{"formula": "Mo1 W3", "sg": "P2/m", "case": "same cell size and shape as TiW3", "xc": "optB88-vdW", "mean density of states in a window of roughly ±0.2 eV centred on EF [states/eV per atom]": 0.507, "avg. Fermi velocity vF [10⁵ m/s]": 7.342}
{"formula": "Au1 Ir1 Mn1 V1", "sg": "Pmmm", "xc": "DFT (PBEsol)", "remark": "doubtful", "mean density of states in a window of roughly ±0.2 eV centred on EF [states/eV per atom]": 0.575, "avg. Fermi velocity vF [10⁵ m/s]": 3.411, "spin polarization near EF [%]": -56.91, "largest local spin magnetic moment μ_spin [μ_B]": 2.934, "magnetocrystalline anisotropy per atom (positive favours an easy axis over an easy plane) [meV/atom]": -0.435, "magnetocrystalline anisotropy constant K (K > 0 for an easy axis) [MJ/m³]": -4.997}
{"formula": "NbRu7", "sg": "P-6m2", "xc": "HSE06 hybrid DFT", "mean density of states in a window of roughly ±0.2 eV centred on EF [states/eV per atom]": 0.652}
{"formula": "Ag1 Rh2 Sr6 (11-20) surface", "sg": "P-31m", "case": "3.7-Å-thick slab", "xc": "DFT (PBEsol)", "mean density of states in a window of roughly ±0.2 eV centred on EF [states/eV per atom]": 0.818}